orthorhombic Cs₂SO₄ was studied in B3LYP, where its volume of the conventional unit cell equals 607.9 Å³, its number of atoms in the cell equals 28 and its volume per atom equals 21.71 Å³. Within PET-MAD-S 1.6+D3(BJ) (machine-learned potential), nevskite (BiSe) (P-3m1) is found to have a volume of the conventional unit cell of 360.7 Å³ and a number of atoms in the cell of 12.